1. Y6SnS5 (yttrium tin sulfide) (space group #12): hybrid DFT (HSE06) calculated band gap with spin-orbit coupling 0.00 eV
2. Sr2IrZn intermetallic (space group #160): r²SCAN+rVV10 calculated band gap with spin-orbit coupling 0.00 eV